Calculated properties

tetragonal Sr2CoReO6 [I4/m, No. 87] was studied in MACE-MPA-0 (machine-learned potential) (remark: not the ground state), where its cell volume V (Z = 2) equals 258.9 Å³.